{"formula": "Tl3NpSn2Se6", "sg": "C2/m", "xc": "r2SCAN+rVV10", "net spin moment [μB per atom]": 0.24}
{"formula": "Ag8SF6", "sg": "R-3", "case": "(10-10) in-plane biaxial strain of +1%", "xc": "DFT-r2SCAN", "lowest ω_opt(Γ) (< 0 if imaginary) [cm-1]": 26.58}
{"formula": "MgLu3C", "sg": "Pm-3m", "xc": "PET-OMAD-S (machine-learned potential)", "K_0 [GPa]": 79}
{"formula": "CsMg2Cd2As3", "sg": "P4mm", "xc": "PET-OMat-S (machine-learned potential)", "remark": "without LO-TO splitting", "maximum zone-center phonon frequency (no LO-TO splitting) [cm-1]": 280}
{"formula": "Hf4Ta2Nb2SiGe3", "sg": "C2", "xc": "OFR2", "average DOS within approximately ±0.4 eV of the Fermi level [states/eV per atom]": 0.482}
{"formula": "Ba5La3S8", "sg": "R-3m", "xc": "r2SCAN+rVV10", "density of states at the Fermi energy [per eV per atom]": 0.36}
{"formula": "Sc8As3SeS4", "sg": "R-3m", "xc": "DFT-r2SCAN", "elastic shear modulus [GPa]": 62.5, "Young's modulus E [GPa]": 154, "Poisson ratio": 0.23, "calculated density [g/cm³]": 4.31, "bulk modulus [GPa]": 95.7, "universal anisotropy index A^U": 0.58}
{"formula": "CaIn3", "sg": "Pm-3m", "xc": "PET-MAD-S 1.6 (machine-learned potential)", "enthalpy of formation [eV/atom]": -0.41}
{"formula": "Al0.69Si0.2Y0.11Ox glass", "xc": "DFT-r2SCAN", "remark": "a learned potential made the glass", "theoretical gap with tail states [eV]": 4.347}
{"formula": "ZrNbC", "sg": "P-62m", "xc": "PET-OMat-S (machine-learned potential)", "K_0 [GPa]": 194}
{"formula": "MgTaOsAl", "sg": "F-43m", "xc": "DFT-r2SCAN", "Bader volume averaged over Mg sites [Å3]": 5.0, "Bader volume averaged over Ta sites [Å3]": 16.3, "Bader volume averaged over Os sites [Å3]": 32.3, "Bader volume averaged over Al sites [Å3]": 8.2}
{"formula": "MgIn8Sn2", "sg": "P4/mmm", "xc": "DFT-r2SCAN", "volume-normalised absorption cross-section of a small spherical particle in water over 400–700 nm [μm²/μm³]": 4.4, "volume-normalised absorption cross-section of a small spherical particle in water over 700–1350 nm [μm²/μm³]": 1.2}
{"formula": "Nb2PdPt9", "sg": "P4/mmm", "xc": "DFT-r2SCAN", "volume-normalised absorption cross-section of a small spherical particle in water over 400–700 nm [μm²/μm³]": 8.5, "volume-normalised absorption cross-section of a small spherical particle in water over 700–1350 nm [μm²/μm³]": 2.6}
{"formula": "F-43m GaN(110) on P212121 Rb2S5(001)", "xc": "r2SCAN+rVV10 with HSE06 band edges", "hole barrier from GaN into Rb2S5 [eV]": 0.186, "electron barrier from Rb2S5 into GaN [eV]": 0.433}
{"formula": "Ag2MnSb2S6", "sg": "C2/m", "xc": "DFT-r2SCAN", "√⟨u_a²⟩ of Ag at 298 K [Å]": 0.145, "b-axis RMS displacement of Ag at 298 K [Å]": 0.132, "u_rms of Ag along c at 298 K [Å]": 0.130, "√⟨u_a²⟩ of Mn at 298 K [Å]": 0.103, "b-axis RMS displacement of Mn at 298 K [Å]": 0.104, "u_rms of Mn along c at 298 K [Å]": 0.137}
{"formula": "C4H6N6O", "sg": "Cc", "xc": "r2SCAN+rVV10", "electron effective mass m* [m0]": 8.70}
{"formula": "ScTiPt6", "sg": "P4/mmm", "xc": "DFT-r2SCAN", "interband imaginary permittivity ε″ at 3 eV": 30, "interband imaginary permittivity ε″ at 5 eV": 7.4}
{"formula": "SrVH2O", "sg": "I4/mcm", "xc": "r2SCAN with spin–orbit coupling", "orbital contribution to the V magnetic moment with spins oriented along the c axis [Bohr magnetons]": -0.020, "V orbital magnetic moment (spin quantization axis along a) [Bohr magnetons]": -0.023}
{"formula": "Li4Be3(PO4)3Cl sodalite", "xc": "DFT-r2SCAN", "energy above the ground-state hull [meV atom⁻¹]": 0.0, "crystal binding energy relative to isolated atoms [eV/atom]": 5.43, "calculated density [g/cm³]": 2.42}
{"formula": "4H-SiC", "case": "Ar(i) diffusion, net charge 0", "xc": "RPA+ on r2SCAN's orbitals", "remark": "At the highest saddle the closed shell isn't the lowest electronic state; this method missed its lab check", "migration energy barrier E_m within the (0 0 1) plane [eV]": 1.98}
{"formula": "MnFeCo3Ni3", "sg": "P4mm", "case": "+3.6% biaxial strain in the (001) plane", "xc": "PET-OMat-S (machine-learned potential)", "V/N [A^3/atom]": 11.4}
{"formula": "Pd(111)/antifluorite-structured Li2O(111) interface", "xc": "r2SCAN+rVV10", "remark": "this method failed a lab check: a work of adhesion's change between two substrates", "interface separation energy [J/m²]": 0.83, "work of adhesion (lesser of the work of separation and twice the metal surface energy) [J/m²]": 0.83, "contact angle θ [°]": 124}
{"formula": "Hf2FeRh", "sg": "P4/mmm", "xc": "DFT-r2SCAN", "absolute local spin moment on Hf including SOC [Bohr magnetons]": 0.19, "absolute local spin moment on Fe including SOC [Bohr magnetons]": 1.55, "total spin moment (SOC included) [μB per formula unit]": 0.82}
{"formula": "Rb4LiSn2VO7", "sg": "R3m", "xc": "r2SCAN+rVV10", "enthalpy of formation [eV/atom]": -2.02}
{"formula": "Ti2RuNi2Ga5", "sg": "P4/mmm", "xc": "DFT-HSE06", "average DOS within approximately ±0.2 eV of the Fermi level [states/eV per atom]": 0.333}
{"formula": "RbIn2CrBr6", "sg": "P21/c", "xc": "r2SCAN+U+rVV10", "energy above the ground-state hull [meV atom⁻¹]": 71, "calculated density [g/cm³]": 4.39}
{"formula": "MoTc2Si", "sg": "P4/mmm", "case": "(110) slab", "xc": "DFT-PBEsol", "E_vac − E_F [eV]": 4.69}
{"formula": "ScPd4Cd3", "sg": "I4/mmm", "case": "interstitial H", "xc": "DFT-r2SCAN", "binding energy of a single interstitial H atom [eV]": -0.25, "partial atomic volume of a single added H atom [Å3]": 3.3, "change in the cell's net magnetic moment due to a single hydrogen interstitial [Bohr magnetons]": 0.00}
{"formula": "Y4Pt3Si", "sg": "Pmm2", "xc": "DFT-r2SCAN", "K_0 [GPa]": 105}
{"formula": "NbAl3/GaAs(100) interface", "xc": "DFT-r2SCAN", "energy per unit interface area [J/m²]": 1.06}
{"formula": "Sc0.25Mn0.75S", "sg": "Fm-3m", "case": "random alloy", "xc": "DFT-r2SCAN", "mixing energy [meV atom⁻¹]": 24.5, "Ω (regular solution model) [eV per shared site]": 0.262, "calculated density [g/cm³]": 4.03, "volume in excess of the Vegard's law prediction [%]": 0.2}
{"formula": "ScNbPt2Sn2", "sg": "Pmn21", "case": "positive charge carriers (holes)", "xc": "HSE06 with spin–orbit coupling", "S at carrier concentration 1e+18 cm⁻³ and T = 300 K [uV/K]": 539, "S at carrier concentration 1e+19 cm⁻³ and T = 300 K [uV/K]": 342, "S at carrier concentration 1e+20 cm⁻³ and T = 300 K [uV/K]": 152, "S at carrier concentration 1e+21 cm⁻³ and T = 300 K [uV/K]": 25}